Crystal & Symmetry & Case & Functional & Result \\
\hline
orthorhombic Bi$_2$InTaO$_7$ & Imma, No. 74 & - & the Bethe-Salpeter equation (on r²SCAN's bands) & binding energy of the lowest singlet exciton by the Bethe-Salpeter equation 0.224 eV; separation of the lowest singlet from the first that isn't dark 224 meV \\
monoclinic Ba$_4$YBi$_2$TaO$_{12}$ & P2/m, No. 10 & - & the Bethe-Salpeter equation (on r²SCAN's bands) & binding energy of the lowest singlet exciton by the Bethe-Salpeter equation 0.339 eV; height of the lowest singlet exciton above the lowest triplet 172.9 meV; best-polarised oscillator strength of the first bright exciton 5.3 per nm³; total oscillator strength of the first bright exciton 1.76 per nm³; separation of the lowest singlet from the first that isn't dark 0.000 meV; separation of the first bright exciton from the lowest singlet 0.000 meV \\
Sn(NH3)ICl & P-1 & - & the Bethe-Salpeter equation (on r²SCAN's bands) & binding energy of the lowest singlet exciton by the Bethe-Salpeter equation 0.433 eV; height of the lowest singlet exciton above the lowest triplet 242.9 meV; best-polarised oscillator strength of the first bright exciton 25.8 per nm³; total oscillator strength of the first bright exciton 8.60 per nm³; separation of the lowest singlet from the first that isn't dark 61 meV; height of the first bright exciton above the lowest singlet 61 meV \\
monoclinic SbB$_3$O$_6$ & C2, No. 5 & gap: HSE06 & the Bethe-Salpeter equation (on r²SCAN's bands) & binding energy of the lowest singlet exciton by the Bethe-Salpeter equation 1.017 eV; height of the first bright exciton above the lowest singlet 0.000 meV; separation of the lowest singlet from the first that isn't dark 0.000 meV; total oscillator strength of the first bright exciton 2.74 per nm³; best-polarised oscillator strength of the first bright exciton 8.2 per nm³; height of the lowest singlet exciton above the lowest triplet 1223.7 meV \\